Calculated properties

We ran r²SCAN on trigonal YAg3Zn8 (space group #156) and found that its colour CIELAB (L*) is 85, its colour CIELAB (a*) is 3, its colour CIELAB (b*) is 3 and its colour CIELAB (C*) is 4.
When γ′-NbCo3 is calculated with GGA-PBEsol, the formation energy is -0.21 eV per atom. In the lab, NbCo3 (phase not stated) shows a formation enthalpy of -14.1 kcal/mol, or -0.153 eV/atom (298 K).
We ran r2SCAN+rVV10 on monoclinic Ag2GaTe3 (space group #9) (remark: metallic, and in good metals electrons carry most of the heat) and found that its bulk over shear modulus is 5.41, its longitudinal sound speed is 3.17 km/s, its transverse sound speed is 1.22 km/s, its mean sound speed is 1.39 km/s, its Debye temperature is 132 K and its minimum lattice thermal conductivity is 0.32 W/(m K).
We ran PBE0 on a nearest-neighbor H_i–V_O pair in cubic scandium oxide (remark: at or just beyond a band edge in HSE06) and found that its transition level above valence band (-1/-2) is 6.14 eV and its transition level below conduction band (-1/-2) is 0.31 eV.
We ran r²SCAN on hexagonal YCoP (space group #194) and found that its formation energy is -1.08 eV per atom.
We ran HSE on the (001) face of CuAu-ordered GaAs0.5P0.5 (top layer a half layer of Ga, then P, from the bulk band edges) and found that its surface electron affinity is 3.26 eV.
We ran r²SCAN on NiAlO3 (space group P-1) and found that its largest atomic moment is 0.87 μB, its magnetisation is 0.00 T and its lead of parallel spins over the best other order is -2 meV per magnetic atom.
When Co3Pt13 (space group Amm2) is calculated with r2SCAN+SOC, the magnetic anisotropy constant is 0.73 MJ/m³, the magnetic anisotropy energy is 0.36 meV per magnetic atom, the magnetic anisotropy field is 3.1 T, the magnetic hardness parameter is 1.64, the bound on the energy product is 68 kJ/m³ and the spin magnetisation is 0.58 T.
We ran r²SCAN on tetragonal LaSc2ZrO (space group #123) and found that its plasma frequency is 3.37 eV, its rms Fermi velocity is 2.81 ×10⁵ m/s, its resistivity times mean free path is 14.2 ×10⁻¹⁶ Ω m², its lowest plasma frequency is 3.04 eV, its highest plasma frequency is 3.52 eV and its resistivity times mean free path along best axis is 13.8 ×10⁻¹⁶ Ω m².
When triclinic C18H8B2N4S4 (space group #2) is calculated with r2SCAN+rVV10, the calculated least direct gap is 1.22 eV.
We ran r2SCAN+rVV10 on monoclinic Hg3Se2S (space group #9) and found that its bulk modulus is 56 GPa.
We ran r²SCAN on trigonal PdAgSn2 (space group #164) and found that its bulk modulus is 85 GPa.
When monoclinic ytterbium niobate (space group #15) is calculated with r2SCAN shifted to the HSE06 gap, the refractive index at long wavelengths is 2.00, the electronic permittivity is 3.99, the refractive index at 589 nm is 2.02, the birefringence at long wavelengths is 0.080, the birefringence at 589 nm is 0.083 and the Abbe number is 54.
We ran vdW-DF3-opt2 on orthorhombic ordered K2PdTe0.5SeS0.5 (space group #25) and found that its formation energy is -0.90 eV per atom.
We ran r2SCAN+rVV10 on RbLaSeS (space group R3m) (at 600 K) and found that its frequency below which heat is carried in 100 nm grains (50%) is 55 cm-1 and its frequency below which heat is carried in 100 nm grains (90%) is 101 cm-1.
When tetragonal BaAg2PtAu (space group #107) is calculated with r²SCAN, the phonon-limited resistivity at 300 K is 14.6 μΩ cm.